Calculated properties

At the PBE+U level, Be15Gd6Pd8 (space group Fm-3m) (remark: another spin order may be lower) shows a total spin moment of 45.56 μB per formula unit.
At the DFT-r2SCAN level, SnCdK₂ (space group P6₃/mmc, No. 194) shows a total spin moment of 0.00 μB per formula unit.
According to LDA+U+SOC, Ni₂LiNaO₄ (space group P1̄, No. 2) (remark: another spin order may be lower) has a total spin moment of 1.99 μB per formula unit.
According to DFT (LDA), VTi₃O₈ (space group C222, No. 21) has a total spin moment of 0.96 μB per formula unit.
According to DFT-r2SCAN, cementite (Fe3C) (space group Pnma) has a total spin moment of 7.01 μB per formula unit.
According to LDA+U+SOC, SmBi2O4Cl (space group P4/mmm) (remark: other calculations of this phase find no net moment) has a total spin moment of 4.94 μB per formula unit.
At the DFT-HSE06 level, U₅Y₉O₂₈ (space group P1̄, No. 2) (remark: the magnetic order is undecided) shows a total spin moment of 1.00 μB per formula unit.
According to r2SCAN+D4, H₃O₄N (space group R3, No. 146) has a total spin moment of 0.00 μB per formula unit.
At the DFT-r2SCAN level, BiAlK (space group C2/m, No. 12) shows a total spin moment of 0.00 μB per formula unit.
At the PBEsol+SOC level, Cs2KMoF6 (space group Fm-3m) shows a total spin moment of 2.99 μB per formula unit.
At the DFT-HSE06 level, Bi₂CuRuO₆ (space group R3, No. 146) (remark: not the ground state) shows a total spin moment of 3.0 μB per formula unit.
At the DFT-HSE06 level, Ga₂PtCoO₆ (space group Ibca, No. 73) shows a total spin moment of 0.00 μB per formula unit.
At the optB88-vdW level, Mn3Fe2Pt (space group P3m1) (remark: not the ground state) shows a total spin moment of 15.55 μB per formula unit.
At the Hartree-Fock level, MoLiCs₂F₆ (space group Fm3̄m, No. 225) (remark: other calculations of this phase find no net moment) shows a total spin moment of 3.0 μB per formula unit.
According to DFT-PBEsol, WCrMo₄Ta₂N₄ (space group I4mm, No. 107) (remark: another spin order may be lower) has a total spin moment of 2.11 μB per formula unit.
According to r2SCAN+rVV10, Al₃CdLiAs₄ (space group P4̄3m, No. 215) has a total spin moment of 0.00 μB per formula unit.
According to DFT (LDA), Ca2Co3Au (space group R-3m) (remark: another spin order may be lower) has a total spin moment of 3.71 μB per formula unit.
According to DFT-r2SCAN, GdLuO3 (space group C2) (remark: the magnetic order is undecided) has a total spin moment of 0.00 μB per formula unit.
According to DFT-r2SCAN, Ni₃Er₄Si (space group Pmm2, No. 25) (remark: 4f moments left out) has a total spin moment of 0.00 μB per formula unit.
At the DFT-PBE level, La5Sn3 (space group I4/mcm) shows a total spin moment of 0.00 μB per formula unit.
According to BEEF-vdW, CoIrHf₆ (space group I4/mmm, No. 139) (remark: another spin order may be lower) has a total spin moment of 0.97 μB per formula unit.
At the DFT-r2SCAN level, Hf9Mo4Si (space group P63/mmc) shows a total spin moment of 0.00 μB per formula unit.
According to r2SCAN+rVV10, K₂SeO₄ (space group P2₁/c, No. 14) has a total spin moment of 0.00 μB per formula unit.
At the DFT-HSE06 level, Ti₂FeO₅ (space group Cmcm, No. 63) shows a total spin moment of 0.00 μB per formula unit.